Computed values

Ru₃Sb₂Zr₂ (R3m), (101̄1) facet, outermost layer half a plane of Sb, subsurface Ru, Zr, Ru, Sb and Ru, from the bulk band edges by r2SCAN -> surface ionization energy 3.97 eV
AlF₅Tl₂ (Cmcm) by r2SCAN -> Froehlich coupling parameter of the electron polaron 6.47, hole–LO-phonon Fröhlich coupling α_h 8.10, average LO phonon energy 28 meV
GeO₆Sc₂Zn (P2₁/m) by r2SCAN+U -> volume per atom 10.4 Å³/atom
N₄SiWZn (I2₁2₁2₁) by r2SCAN -> net spin moment 0.00 μB/atom
C₁₄H₁₄Cl₂FeN₃O₃ (P1̄) by r2SCAN+rVV10 -> formation enthalpy -0.29 eV per atom
NbP₂Ti (P3̄m1) by r2SCAN -> per-atom electron population of the occupied Ti(3d) states 2.9, occupied Ti 3d band centre relative to E_F -2.38 eV, per-atom electron population of the occupied Nb(4d) states 4.3, occupied Nb 4d band centre relative to E_F -3.05 eV, per-atom electron population of the occupied P(3p) states 3.7, occupied P 3p band centre relative to E_F -3.88 eV
CaP₂Si (I4̄2d) by a learned potential, harmonic, on a structure that the potential relaxed and DFT didn't -> frequency of the softest zone-centre optic mode with a machine-learning interatomic potential (negative when imaginary) 76 1/cm, maximum phonon frequency at Γ from a machine-learned interatomic potential (no NAC) 521 1/cm, lowest phonon frequency at cell-doubling wavevectors from a machine-learning potential (negative if imaginary) -74 1/cm, wavenumber of the largest imaginary mode from a machine-learned force field (written as negative, 0 if absent) -74 1/cm, upper limit of the phonon spectrum predicted by an ML potential 558 1/cm
Sc3Os2Al (P4/mmm), 189Os Mössbauer spectrum by r2SCAN -> Os isomer shift relative to a ¹⁸⁹Ir source -0.91 mm/s